Calculated properties

Q: What does DFT (r2SCAN) give for orthorhombic Sc1 Y3 Zn1 (Cmcm) (remark: metallic, and in good metals electrons carry most of the heat)?
A: The bulk over shear modulus is 1.67, the longitudinal sound speed is 4.40 km/s, the transverse sound speed is 2.54 km/s, the mean sound speed is 2.82 km/s, the Debye temperature is 279 K and the minimum lattice thermal conductivity is 0.58 W/(m K).